DFT results

crystal & space group & theory & result \\
\hline
Pt5Ge2 & C2/c & r2SCAN & resistivity × MFP, worst axis 25.4 ×10⁻¹⁶ Ω m² \\
Sr3Mg2In9 & Immm & r2SCAN & resistivity × MFP, worst axis 23.7 ×10⁻¹⁶ Ω m² \\
Ca8PdAg2 & C2/m & r2SCAN & resistivity × MFP, worst axis 21.3 ×10⁻¹⁶ Ω m² \\
La2NiPdZn4 & Amm2 & r2SCAN & resistivity × MFP, worst axis 25.7 ×10⁻¹⁶ Ω m² \\
MgHfZr & I4mm & r2SCAN & resistivity × MFP, worst axis 42.7 ×10⁻¹⁶ Ω m² \\
EuGaSn & P63/mmc & r2SCAN & resistivity × MFP, worst axis 96.2 ×10⁻¹⁶ Ω m² \\
Mg2AgZn6 & C2/m & r2SCAN & resistivity × MFP, worst axis 16.5 ×10⁻¹⁶ Ω m² \\
Y2IrGa3 & P63/mmc & r2SCAN & resistivity × MFP, worst axis 49.5 ×10⁻¹⁶ Ω m²; transport spin polarization Pt -1 % \\